Calculated properties

With DFT (r2SCAN), we obtain for Y2O2(SO4) (C2/c) a unit cell volume of 423.7 Å³ and a number of formula units Z of 4.